First-principles data

Compound & Symmetry & Method & Result \\
\hline
Ag$_9$InSn$_2$ & P$\bar{6}$m2, #187 & PET-OMAD-S (machine-learned potential) & unit cell volume 222.8 Å³; number of atoms in the cell 12; volume per atom 18.57 Å³ \\
Y3Co2 & Pnnm & GGA-PBE & unit cell volume 447.2 Å³; number of atoms in the cell 20 \\
HfZrBr$_4$Cl$_2$ & C2, #5 & r2SCAN+D3(BJ) & unit cell volume 467.5 Å³; number of formula units Z 2; volume per atom 29.22 Å³ \\
LiCeSnCl$_6$ & P$\bar{3}$1c, #163 & r2SCAN+U & unit cell volume 499.1 Å³; number of formula units Z 2 \\
chalcopyrite ZnSnAs$_2$ & I$\bar{4}$2d, #122 & revPBE & unit cell volume (Z = 4) 430.4 Å³ \\
NiFe & P4/mmm, #123 & GGA-PBEsol & unit cell volume 64.36 Å³; number of formula units Z 3; volume per atom 10.73 Å³ \\
Ti4CN & I-4m2 & r²SCAN & unit cell volume (12 atoms) 155.5 Å³ \\
CuPt-ordered InGaP2 & R3m & r2SCAN+rVV10 & unit cell volume (hexagonal axes) 273.0 Å³; number of formula units Z 3; volume per atom 22.75 Å³ \\
Pd$_2$AgRu & Fm$\bar{3}$m, #225 & GGA-PBE & unit cell volume (16 atoms) 255.2 Å³; volume per atom 15.95 Å³ \\
Zn2Cd2SeTe3 & C2 & HSE & unit cell volume 486.1 Å³; number of formula units Z 2 \\
Fr3YLu2S6 & C2/m & GGA-PBEsol & unit cell volume (24 atoms) 668.6 Å³; volume per atom 27.86 Å³ \\
Zr$_6$C$_2$N & P$\bar{3}$1m, #162 & OFR2 & unit cell volume 150.5 Å³; number of formula units Z 1 \\
BaSr2LaIn4 & I4/mmm & r²SCAN & unit cell volume 1093 Å³; number of atoms in the cell 32 \\
Ni5Pt4 & C2/m & r²SCAN & unit cell volume (18 atoms) 232.4 Å³; volume per atom 12.91 Å³ \\
Hg$_2$Ge$_2$P$_3$As & C2, #5 & r²SCAN & unit cell volume 369.5 Å³; number of atoms in the cell 16; volume per atom 23.09 Å³ \\
NbCoB$_2$ & Pnma, #62 & r²SCAN & unit cell volume 153.4 Å³; number of atoms in the cell 16 \\
RhGeS$_3$ & P2$_1$/m, #11 & r2SCAN+rVV10 & unit cell volume (10 atoms) 183.4 Å³ \\
Cs$_{11}$La$_{13}$N$_2$Se$_3$S$_{20}$ & Pm, #6 & r²SCAN & unit cell volume 1552 Å³; number of atoms in the cell 49; volume per atom 31.68 Å³ \\
Ca$_5$Ga$_2$Sn$_5$ & C2/m, #12 & r²SCAN & unit cell volume 654.0 Å³; number of formula units Z 2 \\
HgN$_3$ & P2$_1$/c, #14 & vdW-DF-cx & unit cell volume (Z = 4) 250.6 Å³ \\
o-ZrRuP & - & r²SCAN & unit cell volume (12 atoms) 183.1 Å³ \\
Bi$_2$TeSe & P3m1, #156 & MACE-MPA-0+D3(BJ) (machine-learned potential) & unit cell volume 380.0 Å³; number of formula units Z 3 \\
Hg3SSe2 & P3m1 & GGA-PBEsol & unit cell volume (Z = 2) 332.0 Å³ \\
TaNbW$_2$Co$_6$Ni$_6$ & Imm2, #44 & GGA-PBEsol & unit cell volume 367.1 Å³; number of formula units Z 2 \\
RhRu2Al3 & P-3m1 & SevenNet-l3i5 (machine-learned potential) & unit cell volume 80.97 Å³; number of formula units Z 1; volume per atom 13.49 Å³ \\
CsCl-type ZnRh & - & LDA & unit cell volume 25.61 Å³; number of formula units Z 1 \\
C15 ThIr$_2$ & - & r2SCAN+rVV10 & unit cell volume (Z = 8) 447.3 Å³ \\
Y$_2$O$_2$(O$_2$) & C2/m, #12 & r²SCAN & unit cell volume 154.4 Å³; number of atoms in the cell 12 \\
FeB & Cmcm, #63 & GGA-PBEsol & unit cell volume (8 atoms) 61.76 Å³ \\
K$_2$TeCl$_5$ & Cmcm, #63 & r2SCAN+rVV10 & unit cell volume 1147 Å³; number of atoms in the cell 32 \\
Tl$_2$O$_2$FI & Pmm2, #25 & r2SCAN+D3(BJ) & unit cell volume (Z = 1) 119.4 Å³ \\
SmHO$_2$ & P2$_1$/m, #11 & MACE-MPA-0 (machine-learned potential) & unit cell volume 98.26 Å³; number of formula units Z 2; volume per atom 12.28 Å³ \\